crystal; symmetry; functional; electronic DOS at the Fermi energy [per eV per atom]
tetragonal PdFeV2; P4/mmm; r2SCAN; 0.76
ScNbSnC; P63mc; r2SCAN; 0.41
orthorhombic AlCo2Sc; Pmma; r2SCAN; 0.65
Ti2V3Co; R-3m; r2SCAN; 0.49
NiCrTe4; P2/m; r2SCAN+rVV10; 0.34
orthorhombic Fe4TmGe2; Pnnm; r2SCAN; 0.44
rhombohedral GaMg3Ca2; R-3m; r2SCAN; 0.61
orthorhombic Zn3Mg2Ba3; Cmcm; r2SCAN; 0.63
CaY5; P-62m; r2SCAN; 0.67
orthorhombic Ga4PdRuY2; Amm2; r2SCAN; 0.68
SrLaAl; P63/mmc; r2SCAN; 0.23
Ca2RuOsO6; P21/m; r2SCAN; 0.11
orthorhombic ZnCo3Zr3; Cmcm; r2SCAN; 0.62
orthorhombic RhCoFe6; Cmmm; r2SCAN; 0.31
NaRh6Si4; P-6m2; r2SCAN; 0.33
monoclinic SnPtSr; C2/m; r2SCAN; 0.42
tetragonal TaSc2Ge2; P4/mbm; r2SCAN; 0.35
monoclinic Ga12Ag2Mg5; C2/m; r2SCAN; 0.30
tetragonal Ga3Ti2; P4/m; r2SCAN; 0.52
tetragonal IrRuLaP2; I-4m2; r2SCAN; 0.34
monoclinic GaTi8Sb2; C2/m; r2SCAN; 0.52
orthorhombic SnAu3Sr2; Imm2; r2SCAN; 0.53
orthorhombic SnSr2GeTe5; Cmc21; r2SCAN+rVV10; 0.12
CoNiZnSn; F-43m; r2SCAN; 0.26
hexagonal AlSc6As2; P-62m; r2SCAN; 0.51
NbVCoPt; Pmmm; r2SCAN; 0.63
orthorhombic copper disulphide; Pnnm; r2SCAN; 0.42
orthorhombic CoY2La; Cmcm; r2SCAN; 1.02
tetragonal In2AgPt9; P4/mmm; r2SCAN; 1.00
tetragonal Au2AgNb; P4/mmm; r2SCAN; 0.59
tetragonal FeTa8; I4/mmm; r2SCAN; 1.03
La8Bi3Te4Se; R-3m; r2SCAN+rVV10; 0.45